Task: estimate the MACE-MPA-0+D3(BJ) (machine-learned potential) result for Br1 O1 Sr1 [C2/m, #12] (on the lattice of CaOBr).
Answer: lowest optical phonon at the zone centre (negative if imaginary) 62.76 cm⁻¹

Q: What does MACE-MPA-0 (machine-learned potential) give for SrYPt2Ga2 [P-3m1]?
A: The lowest optical phonon at the zone centre (negative if imaginary) is 58.60 cm⁻¹.

Task: estimate the GFN1-xTB (tight binding) result for Si5 Sn1 [I-4m2, #119].
Answer: lowest optical phonon at the zone centre (negative if imaginary) 66.45 cm⁻¹

Task: estimate the MACE-MPA-0 (machine-learned potential) result for InGa4N3As2 [R3m].
Answer: lowest optical phonon at the zone centre (negative if imaginary) 36.99 cm⁻¹

Task: estimate the GGA-PBEsol result for Ag5 Pd1 [R32, #155].
Answer: lowest optical phonon at the zone centre (negative if imaginary) 75.02 cm⁻¹

Task: estimate the r2SCAN meta-GGA result for I4 K2 Rb1 Tl1 [P2/m, #10].
Answer: lowest optical phonon at the zone centre (negative if imaginary) 24.19 cm⁻¹, mean electronic relative permittivity 3.158 and long-wavelength refractive index (mean over directions) 1.777

Task: estimate the GGA-PBEsol result for Bi1 Cd1 In1 Te1 [R3m, #160].
Answer: lowest optical phonon at the zone centre (negative if imaginary) 24.45 cm⁻¹ and lattice thermal conductivity along the c axis at 300 K 3.846 W/(m K)

Task: estimate the GGA-PBEsol result for Ag2 Pd1 Sn4 [R-3m, #166] (on the lattice of PdCu2Sn4).
Answer: lowest optical phonon at the zone centre (negative if imaginary) 51.07 cm⁻¹

Task: estimate the GGA-PBEsol result for Fe5 Pt1 [Cmmm, #65].
Answer: lowest optical phonon at the zone centre (negative if imaginary) 130.1 cm⁻¹

Task: estimate the HISS+SOC result for ZrV3C4 [Pm-3m].
Answer: lowest optical phonon at the zone centre (negative if imaginary) 200.4 cm⁻¹

Q: What does rev-vdW-DF2 give for 2H-TaS2 [P63/mmc] (-1.5% uniaxial strain along [1-100])?
A: The lowest optical phonon at the zone centre (negative if imaginary) is 26.83 cm⁻¹.

Task: estimate the r2SCAN+D3(BJ) result for Hf1 Se1 Te1 [C2/m, #12].
Answer: lowest optical phonon at the zone centre (negative if imaginary) 57.04 cm⁻¹

Task: estimate the GGA-PBEsol result for Al1 O6 Pb2 Ta1 [Pmm2, #25].
Answer: lowest optical phonon at the zone centre (negative if imaginary) 19.83 cm⁻¹, mean electronic relative permittivity 6.736 and long-wavelength refractive index (mean over directions) 2.595

Q: What does GGA-PBEsol give for Ba2 Cu2 S5 U1 [C2/m, #12]?
A: The lowest optical phonon at the zone centre (negative if imaginary) is 65.51 cm⁻¹.

Q: What does GGA-PBEsol give for Ca1 Fe1 Pt1 Si2 [I-4m2, #119]?
A: The lowest optical phonon at the zone centre (negative if imaginary) is 165.5 cm⁻¹.

Q: What does r2SCAN meta-GGA give for ordered In0.4Ga0.6N [I-4m2, #119]?
A: The lowest optical phonon at the zone centre (negative if imaginary) is 87.41 cm⁻¹, the mean lattice thermal conductivity at 300 K is 76.79 W/(m K), the lattice thermal conductivity across the c axis at 300 K is 91.18 W/(m K) and the mean lattice thermal conductivity at 300 K with a single isotope of each element is 84.05 W/(m K).